Calculated properties

mBEEF gives tetragonal PbLiAs [No. 129] (remark: doubtful: the gap is so narrow that the bands may be inverted) a hole mass (harmonic mean over directions) of 0.126 m_e.